First-principles data

Within DFT-PBEsol, the Cs-Pt compound CsPt4 (space group P63/mmc, #194) is found to have a unit-cell volume (Z = 4) of 598.6 Å³. BaAu2Ge2 (barium gold germanide) (space group I4/mmm, #139) was studied in DFT-r2SCAN, where its unit cell volume equals 228.6 Å³ and its number of formula units Z equals 2. CsLaS2 (cesium lanthanum sulfide) (space group R-3m, #166) was studied in DFT-r2SCAN, where its cell volume V (hexagonal axes, Z = 3) equals 394.5 Å³. Within MACE-MPA-0 (machine-learned potential), wurtzite-derived ZnSiN2 is found to have a unit cell volume of 170.1 Å³ and a number of atoms in the cell of 16. TiCrAlC (titanium chromium aluminum carbide) (space group P-3m1, #164) was studied in DFT-PBEsol, where its unit cell volume equals 97.30 Å³ and its number of formula units Z equals 2. Cs3BiTe3 (cesium bismuth telluride) (space group P213, #198) was studied in r²SCAN+rVV10, where its cell volume V equals 1376 Å³ and its number of atoms in the cell equals 28. Within r²SCAN+rVV10, Zr3Te2Se (space group R32) is found to have a unit cell volume (hexagonal axes) of 408.2 Å³, a number of formula units Z of 3 and a volume per atom of 22.68 Å³. fcc Cu was studied in DFT-PBEsol, where its cell volume (4 atoms) equals 45.29 Å³.